Simulation summary

## Au11Bi3 (Immm)
r2SCAN meta-GGA results
real permittivity ε′ at 633 nm: -15
imaginary part of the dielectric constant at a wavelength of 633 nm: 25

## Zn₂PuP₂ (P3̄m1)
r2SCAN meta-GGA results
real permittivity ε′ at 633 nm: 11
imaginary part of the dielectric constant at a wavelength of 633 nm: 5.5

## CaIn6Ga2 (C2/m)
r2SCAN meta-GGA results
real permittivity ε′ at 633 nm: -32
imaginary part of the dielectric constant at a wavelength of 633 nm: 23

## SnAu₃Sb₂ (I4/mmm)
r2SCAN meta-GGA results
real permittivity ε′ at 633 nm: -32
imaginary part of the dielectric constant at a wavelength of 633 nm: 24

## ZnPt₃Hf₂ (P4mm)
r2SCAN meta-GGA results
real permittivity ε′ at 633 nm: 12
imaginary part of the dielectric constant at a wavelength of 633 nm: 13

## MgZr3Zn2 (P4/mmm)
r2SCAN meta-GGA results
real permittivity ε′ at 633 nm: 3.2
imaginary part of the dielectric constant at a wavelength of 633 nm: 29

## Sn₄Zn₃CuSr₂ (P4̄m2)
r2SCAN meta-GGA results
real permittivity ε′ at 633 nm: 6.0
imaginary part of the dielectric constant at a wavelength of 633 nm: 20

## CuPtCoTi (Pmmm)
r2SCAN meta-GGA results
real permittivity ε′ at 633 nm: 5.1
imaginary part of the dielectric constant at a wavelength of 633 nm: 48

## Pd₄SrBa (F4̄3m)
r2SCAN meta-GGA results
real permittivity ε′ at 633 nm: 5.8
imaginary part of the dielectric constant at a wavelength of 633 nm: 22

## Rh₂PdTe₆ (P3̄1m)
r2SCAN+rVV10 results
real permittivity ε′ at 633 nm: -3.9
imaginary part of the dielectric constant at a wavelength of 633 nm: 24

## CaIrSi2 (Cmcm)
r2SCAN meta-GGA results
real permittivity ε′ at 633 nm: -3.3
imaginary part of the dielectric constant at a wavelength of 633 nm: 9.9

## NbCo4Ru (F-43m)
r2SCAN meta-GGA results
real permittivity ε′ at 633 nm: 1.6
imaginary part of the dielectric constant at a wavelength of 633 nm: 28

## Sc2InAl2 (P4/mbm)
r2SCAN meta-GGA results
real permittivity ε′ at 633 nm: 2.0
imaginary part of the dielectric constant at a wavelength of 633 nm: 21

## GaFe₂Si (P4/mmm)
r2SCAN meta-GGA results
real permittivity ε′ at 633 nm: 6.6
imaginary part of the dielectric constant at a wavelength of 633 nm: 22

## InY₆Se₃S₂ (C2/m)
r2SCAN meta-GGA results
real permittivity ε′ at 633 nm: -2.2
imaginary part of the dielectric constant at a wavelength of 633 nm: 7.5

## PdRh₅Mg₆ (Cmmm)
r2SCAN meta-GGA results
real permittivity ε′ at 633 nm: -5.8
imaginary part of the dielectric constant at a wavelength of 633 nm: 15

## PdZr₅Sb₃ (P6₃/mcm)
r2SCAN meta-GGA results
real permittivity ε′ at 633 nm: 0.30
imaginary part of the dielectric constant at a wavelength of 633 nm: 20

## Al₄Ga₃PdBa₂ (P4̄m2)
r2SCAN meta-GGA results
real permittivity ε′ at 633 nm: 2.6
imaginary part of the dielectric constant at a wavelength of 633 nm: 28

## NiCoP (F4̄3m)
r2SCAN meta-GGA results
real permittivity ε′ at 633 nm: -4.5
imaginary part of the dielectric constant at a wavelength of 633 nm: 17

## Ti₃P (I4̄)
r2SCAN meta-GGA results
real permittivity ε′ at 633 nm: -0.80
imaginary part of the dielectric constant at a wavelength of 633 nm: 22

## Zr6FePd2 (P-62m)
r2SCAN meta-GGA results
real permittivity ε′ at 633 nm: -5.8
imaginary part of the dielectric constant at a wavelength of 633 nm: 23

## Zr₆CuN₄ (Cmcm)
r2SCAN meta-GGA results
real permittivity ε′ at 633 nm: -4.3
imaginary part of the dielectric constant at a wavelength of 633 nm: 18

## Ga₅AuCa (P4/mmm)
r2SCAN meta-GGA results
real permittivity ε′ at 633 nm: -15
imaginary part of the dielectric constant at a wavelength of 633 nm: 27

## ZnIr (C2/m)
r2SCAN meta-GGA results
real permittivity ε′ at 633 nm: 5.4
imaginary part of the dielectric constant at a wavelength of 633 nm: 27